{"formula": "HfZrN2Cl2", "sg": "#160", "xc": "PBE+D3(BJ)", "unit cell volume (hexagonal axes) [Å³]": 306.2, "number of atoms in the cell": 18, "volume per atom [Å³]": 17.01}
{"formula": "Nb3Au", "sg": "#223", "xc": "r²SCAN", "unit cell volume (8 atoms) [Å³]": 142.1, "volume per atom [Å³]": 17.76}
{"formula": "Ba2CaCu3F14", "sg": "C2/c", "xc": "r²SCAN", "unit cell volume [Å³]": 1054, "number of atoms in the cell": 80}
{"formula": "rhombohedral CsGeBr3", "sg": "R3m", "xc": "PBEsol+D3", "remark": "doubtful: this method may have relaxed the cell to another structure than the given one", "cell volume V (hexagonal axes, 15 atoms) [Å³]": 488.6, "volume per atom [Å³]": 32.57}
{"formula": "ScIn2AuO6", "sg": "#2", "xc": "r²SCAN", "unit cell volume [Å³]": 121.1, "number of atoms in the cell": 10}
{"formula": "ScCu4Ga", "sg": "Cmmm", "xc": "r²SCAN+SOC", "volume of the conventional unit cell (Z = 2) [Å³]": 169.0}
{"formula": "AlIn2N2Sb", "sg": "#8", "xc": "BEEF-vdW", "cell volume [Å³]": 235.0, "number of formula units Z": 2}
{"formula": "beta-Ga2O3", "sg": "C2/m", "xc": "MACE-MPA-0 (machine-learned potential)", "cell volume V (20 atoms) [Å³]": 218.6}
{"formula": "fcc Ca", "xc": "MS2", "unit cell volume (4 atoms) [Å³]": 169.0}
{"formula": "CaHgO2", "sg": "#166", "xc": "WC", "cell volume V (hexagonal axes) [Å³]": 202.3, "number of formula units Z": 3, "volume per atom [Å³]": 16.86}
{"formula": "Cs2U3O8(TeO3)2", "sg": "#2", "xc": "r²SCAN", "unit-cell volume [Å³]": 414.5, "number of atoms in the cell": 21}
{"formula": "MgTaO3", "sg": "#165", "xc": "r²SCAN", "unit-cell volume [Å³]": 646.8, "number of formula units Z": 12}
{"formula": "CsTiF5", "sg": "Immm", "xc": "r²SCAN", "cell volume V [Å³]": 307.2, "number of atoms in the cell": 14}
{"formula": "Ta8Ni3Pt", "sg": "#98", "xc": "PET-OMat-S (machine-learned potential)", "unit cell volume (Z = 4) [Å³]": 776.9, "volume per atom [Å³]": 16.18}
{"formula": "In2SbBr", "sg": "#187", "xc": "rev-vdW-DF2", "unit cell volume (Z = 2) [Å³]": 273.1, "volume per atom [Å³]": 34.14}
{"formula": "L12 Mn3Ir", "xc": "GGA-PBEsol", "unit cell volume (4 atoms) [Å³]": 47.44}
{"formula": "TlCrGeSeS3", "sg": "P-1", "xc": "r²SCAN", "unit cell volume (Z = 2) [Å³]": 366.5}
{"formula": "Rb2CuRhF6", "sg": "#225", "xc": "HSE", "unit cell volume [Å³]": 604.0, "number of atoms in the cell": 40}
{"formula": "Li2PbGeCl6", "sg": "#146", "xc": "GGA-PBEsol", "unit cell volume (hexagonal axes, 30 atoms) [Å³]": 700.1, "volume per atom [Å³]": 23.34}
{"formula": "CaPt", "sg": "Pm-3m", "xc": "r²SCAN+rVV10", "volume of the conventional unit cell [Å³]": 40.86, "number of atoms in the cell": 2, "volume per atom [Å³]": 20.43}
{"formula": "YTiZr2", "sg": "#156", "xc": "MACE-MPA-0 (machine-learned potential)", "cell volume V (Z = 3) [Å³]": 283.2}
{"formula": "CaMoO4", "sg": "P4/nbm", "xc": "GGA-PBEsol", "unit cell volume (12 atoms) [Å³]": 151.0}
{"formula": "Ti2Fe2Pt2GaAl", "sg": "#115", "xc": "r²SCAN", "unit cell volume [Å³]": 111.6, "number of atoms in the cell": 8, "volume per atom [Å³]": 13.95}
{"formula": "C18H13BF2N2O3", "sg": "#2", "xc": "r²SCAN+rVV10", "conventional cell volume [Å³]": 734.8, "number of atoms in the cell": 78, "volume per atom [Å³]": 9.420}
{"formula": "IrIn4", "sg": "#229", "xc": "MS0", "unit cell volume (10 atoms) [Å³]": 238.8}
{"formula": "Y6In2O", "sg": "#225", "xc": "r²SCAN", "volume of the unit cell (36 atoms) [Å³]": 909.2, "volume per atom [Å³]": 25.26}
{"formula": "HfTiCN", "sg": "#109", "xc": "HISS", "cell volume [Å³]": 173.2, "number of atoms in the cell": 16}
{"formula": "KBiS2", "sg": "R-3m", "xc": "r²SCAN", "volume of the unit cell (hexagonal axes, Z = 3) [Å³]": 327.7, "volume per atom [Å³]": 27.31}
{"formula": "fergusonite YNbO4", "xc": "PET-OMAD-S+D3(BJ) (machine-learned potential)", "unit cell volume [Å³]": 284.3, "number of formula units Z": 4}
{"formula": "MgPb2SnS4", "sg": "#10", "xc": "GGA-PBEsol", "cell volume (Z = 1) [Å³]": 185.2}
{"formula": "Ba2N2(CN2)", "sg": "#12", "xc": "r²SCAN", "unit cell volume (Z = 2) [Å³]": 272.6, "volume per atom [Å³]": 19.47}
{"formula": "HfZr4Ti3Si8", "sg": "#6", "xc": "MACE-MPA-0 (machine-learned potential)", "unit cell volume [Å³]": 264.2, "number of formula units Z": 1}